We ran DFT-r2SCAN on triclinic SnCdAsP in P1 and found that its energy relative to the I212121 order is 2.550 meV/atom.